First-principles data

AgK₅O₂Se [P4/mmm], on the lattice of K5AgO2Po; HISS; electron effective mass 0.59 m₀
intermetallic Hf₃Mn₂Co [Pmmm]; r²SCAN+SOC; MCA constant 2.59 MJ/m³; E_MAE 0.78 meV per magnetic atom; magnetocrystalline anisotropy field μ₀H_A 26 T; magnetic hardness parameter 7.30; upper bound on (BH)_max 12 kJ/m³; spin-only saturation magnetization μ₀M_s 0.25 T
intermetallic NbRh₄Ga₃ [Pmma]; r2SCAN meta-GGA; Ga 4p orbital occupancy per atom 2.1; band center ε_4p − E_F of occupied Ga states -4.36 eV
C49 TiSi2 [Cmcm]; r2SCAN meta-GGA; compressive thermal stress along a per unit temperature rise in a fixed cell at 300 K 4.2 MPa/K; thermal pressure coefficient along the b axis at 300 K 3.2 MPa/K; temperature derivative of thermal pressure in the c direction at 300 K 3.7 MPa/K
CaZnGa2Al [F222]; PET-MAD-S 1.6 (machine-learned potential); maximum phonon frequency at Γ (simulation cell) 292.5 cm⁻¹
RhRb₂Cl₂F₄ [I4/mmm]; r2SCAN meta-GGA; electron effective mass 33.00 m₀
intermetallic Ni₃Ga(1 1 0) [Pm3̄m]; r2SCAN meta-GGA; specific surface energy 2.16 J m-2
SnTe3O8 [Ia-3]; r2SCAN meta-GGA; mass density 5.86 g/cm^3; formation energy ΔE_cp relative to the most competing phases -17 meV atom⁻¹; cohesive energy per atom 4.01 eV atom⁻¹ [expt.: density = 6.04 g/cm³ (cubic, calculated from lattice parameter, X-ray density)]
InTi₂C MAX phase; r2SCAN meta-GGA; E_f -0.80 eV atom⁻¹
Rh₆BaSiSb₃ [P6̄m2]; r2SCAN meta-GGA; asymmetry parameter η of the Sb EFG tensor 0.47; absolute value of the nuclear quadrupole coupling constant of antimony 156 MHz; highest Sb NQR frequency 45.0 MHz
substitutional C at the SiO₂/Si(001) interface, Si site, graded interface model, 1.69×10¹⁴ per cm²; r2SCAN meta-GGA (remark: energies inside the oxide are probably several eV too high; an idealized interface; this method failed its lab check); relative energy when substituting for Si in the bulk-like region of Si (main interface site = 0) 0.68 eV; energy for Si-site substitution in the sixth atomic plane of Si with respect to the main interfacial site 0.69 eV; energy at the substitutional site in the third Si atomic layer relative to the main interface site 0.38 eV; E(Si site, 2nd atomic layer of Si) − E(main interface site) 0.00 eV; relative energy when substituting for Si in the first Si atomic layer (main interface site = 0) 2.48 eV; dopant energy on the Si sublattice deep inside SiO₂, relative to the primary interface site 5.96 eV
NiPdF₆ (nickel palladium fluoride) [R3̄]; r²SCAN+U shifted to the HSE06 gap; n(0) 1.93; optical permittivity ε_opt 3.73; 589 nm refractive index 2.03; static electronic birefringence 0.043; birefringence at 589 nm 0.055; Abbe's number 12
K3Ce2YO6 [C2/m]; HSE06 hybrid DFT; theoretical bandgap energy 2.83 eV
Co₃Mn₂VGe₂Si [Amm2]; r2SCAN meta-GGA; maximum local moment m_max 3.52 Bohr magnetons; net magnetization 1.26 T; magnitude of the spin polarisation of the Fermi-level density of states 6 %; energy change from FM to the most stable non-FM ordering 90 meV per magnetic atom
InGa2N3 [Cmc21], V on Ga's site; r²SCAN with HSE06 band edges (remark: further charges may be stable); PL FWHM (300 K, hole capture, initial charge +1) 0.48 eV
C16 CuAl₂; WC; electronic density of states near the Fermi level (within about 0.4 eV) 0.338 states/eV per atom
Cs₂CdFeC₆N₆ [Fm3̄m], conduction electrons; r²SCAN+SOC; thermoelectric power at 900 K and a carrier density of 1e+18 cm⁻³ -847 μV/K; thermoelectric power at 900 K and a carrier density of 1e+19 cm⁻³ -649 μV/K; thermoelectric power at 900 K and a carrier density of 1e+20 cm⁻³ -451 μV/K; thermoelectric power at 900 K and a carrier density of 1e+21 cm⁻³ -255 μV/K
CsRb₃Os₂O₈ (cesium rubidium osmium oxide) [P3̄m1]; r2SCAN meta-GGA; Cs 5p orbital occupancy per atom 5.9; mean energy of the filled cesium 5p states measured from the valence band edge -8.85 eV; Rb 4p orbital occupancy per atom 6.0; mean energy of the filled rubidium 4p states measured from the valence band edge -11.65 eV; Os 5d orbital occupancy per atom 5.1; mean energy of the filled osmium 5d states measured from the valence band edge -6.07 eV
intermetallic NbSn₂ [P6₂22]; r2SCAN meta-GGA; reflectivity at 450 nm 53 %; reflectivity at 550 nm 54 %; reflectivity at 633 nm 56 %; reflectivity at 650 nm 56 %
intermetallic Fe₃Ir₄ [I4/mmm]; r2SCAN meta-GGA; lightness in the CIE L*a*b* color space 86; a* (CIELAB colour) 0.00; color parameter b* 2; metric chroma C*_ab 2
CrCl₂ (chromium chloride) [Pnnm], at 300 K; r²SCAN+U; lattice thermal conductivity along the a axis 0.71 W/m-K; κ_L along b 0.75 W/m-K; κ_L along c 5.3 W/m-K
BeGeAs₂ [I4̄2d], at 600 K; r2SCAN meta-GGA; frequency at 50% cumulative lattice thermal conductivity for 100 nm grains 86 cm⁻¹; frequency at 90% cumulative lattice thermal conductivity for 100 nm grains 166 cm⁻¹
TiCrC₂ (titanium chromium carbide) [R3m]; r2SCAN meta-GGA (remark: without LO-TO splitting); highest-frequency Γ mode without LO–TO splitting 715 cm⁻¹
InSb3S6 [P21/m], sheet, 1 layer; PET-OMAD-S+D3(BJ) (machine-learned potential); cleavage energy 0.91 J m-2
ScCuSeS [C2/m]; r²SCAN+SOC (remark: The undoped crystal's own electrons and holes change the coefficient by 10 μV/K or more up to 10¹⁸ per cm³ at 900 K, and the second set's often at heavier doping and lower temperature too. Those values hang on the gap, and on giving electrons and holes the same relaxation time. r2SCAN usually makes a gap too narrow. HSE06 gives these bands a gap of 1.63 eV); thermopower of the undoped material at 600 K assuming DOS-proportional scattering 714 μV/K; thermopower of the undoped material at 900 K assuming DOS-proportional scattering 435 μV/K
Ba5SrMg6 [Immm]; r2SCAN meta-GGA; cell volume per atom 41.1 A^3/atom
Sr3(BO3)P [P63/mmc], (0001) surface; r2SCAN meta-GGA (remark: may be polar); specific surface energy 1.09 J m-2
EuCu₄P₃ (europium copper phosphide) [P4/mmm]; r2SCAN meta-GGA; imaginary part of the interband dielectric function at 0.5 eV 29; imaginary part of the interband dielectric function at 0.75 eV 29; imaginary part of the interband dielectric function at 1 eV 14; imaginary part of the interband dielectric function at 1.25 eV 9.1; imaginary part of the interband dielectric function at 1.5 eV 8.8; imaginary part of the interband dielectric function at 2 eV 8.8
RuYCaSrO₆(0 1 0) [Pc], outermost layer O, subsurface O and Sr, from the bulk band edges; HSE06 hybrid DFT; surface ionization potential (IP) 6.37 eV
SnZnAg₂Se₃Te [Cm]; DFT (PBEsol); mass density 5.886 g/cm^3; average nearest-neighbour interatomic distance 2.537 Å; lattice constant a 8.422 Å; b 8.237 Å; lattice parameter c 7.501 Å; angle β between the conventional lattice vectors a and c 124.0 °
Ir2ZnAl [P4/mmm]; r2SCAN meta-GGA; cell volume per atom 13.4 A^3/atom
BeHgZn₃Se₅ (beryllium mercury zinc selenide) [Imm2]; DFT (PBEsol); mass density 5.927 g/cm^3; average nearest-neighbour interatomic distance 2.410 Å; lattice constant a 3.957 Å; b 3.957 Å; lattice parameter c 28.65 Å; average Se-site bond length (4 nearest neighbors) 2.447 Å